We ran r2SCAN with HSE06 band edges on Sb on Sn's site in inverse spinel Mg2SnO4 in Imma (remark: further charges may be stable) and found that its unpaired electron number in the q = +1 state is 0.00 and its unpaired electron number in the q = 0 state is 1.

When Va<sub>V</sub> in BaZn<sub>3</sub>V<sub>2</sub>O<sub>8</sub>(OH)<sub>2</sub> in R-3m, rhombohedral is calculated with r2SCAN with HSE06 band edges (remark: By its imaginary polar vibration the perfect crystal would distort at 0 K, and these numbers are for the undistorted form), the unpaired electron number in the q = +2 state is 1, the unpaired electron number in the q = +1 state is 0.00, the unpaired electron number in the q = -1 state is 0.00, the unpaired electron number in the q = -2 state is 1 and the unpaired electron number in the q = -3 state is 0.00.

When N<sub>O</sub> in wolframite indium orthoniobate (4g site at (0.29, 0.4, 0.06)) is calculated with r2SCAN with HSE06 band edges, the unpaired electron number in the q = +3 state is 0.00, the unpaired electron number in the q = +2 state is 1, the unpaired electron number in the q = +1 state is 0.00, the unpaired electron number in the q = 0 state is 1 and the unpaired electron number in the q = -1 state is 0.00.

We ran r2SCAN with HSE06 band edges on P<sub>i</sub> in chalcopyrite GaAlP<sub>2</sub> (remark: further charges may be stable) and found that its unpaired electron number in the q = +3 state is 0.00, its unpaired electron number in the q = +2 state is 1, its unpaired electron number in the q = +1 state is 0.00, its unpaired electron number in the q = 0 state is 1 and its unpaired electron number in the q = -1 state is 0.00.